Simulation summary

- trigonal In₃SbTe₂ (P3̄m1): r²SCAN+rVV10 reflectance dip wavelength 410 nm, R at the reflectance dip 55 %
- Cu4GaTe5 (R3m): r²SCAN+rVV10 reflectance dip wavelength 540 nm, R at the reflectance dip 15 %
- rhombohedral GaPd₆Ba₂B (R3̄m): r2SCAN reflectance dip wavelength 740 nm, R at the reflectance dip 43 %
- monoclinic In₃Au₂MgCa₂ (Cm): r2SCAN reflectance dip wavelength 670 nm, R at the reflectance dip 55 %
- tetragonal AlZrRh₂ (I4/mmm): r2SCAN reflectance dip wavelength 470 nm, R at the reflectance dip 39 %
- tetragonal AlFe₂Ge (P4/mmm): r2SCAN reflectance dip wavelength 520 nm, R at the reflectance dip 42 %
- monoclinic NiMg₃Si₃ (C2/m): r2SCAN reflectance dip wavelength 610 nm, R at the reflectance dip 43 %
- hexagonal Al₃Ga₂Ca₃ (P6₃/mmc): r2SCAN reflectance dip wavelength 630 nm, R at the reflectance dip 54 %
- MgTiAuZn (F-43m): r2SCAN reflectance dip wavelength 400 nm, R at the reflectance dip 34 %
- monoclinic Ga₂In₅Y₄ (P2/m): r2SCAN reflectance dip wavelength 500 nm, R at the reflectance dip 52 %
- cubic IrRuZrHf (F4̄3m): r2SCAN reflectance dip wavelength 660 nm, R at the reflectance dip 43 %
- cubic InRhDy₄ (F4̄3m): r2SCAN reflectance dip wavelength 630 nm, R at the reflectance dip 45 %
- trigonal NbTa₄Zr (P3̄m1): r2SCAN reflectance dip wavelength 530 nm, R at the reflectance dip 35 %
- hexagonal PtNiLa₂P₂ (P6̄m2): r2SCAN reflectance dip wavelength 440 nm, R at the reflectance dip 33 %
- tetragonal SnZn₂Ir₄Ti (P4/mmm): r2SCAN reflectance dip wavelength 410 nm, R at the reflectance dip 50 %
- hexagonal Zn₂CoSi (P6₃/mmc): r2SCAN reflectance dip wavelength 420 nm, R at the reflectance dip 43 %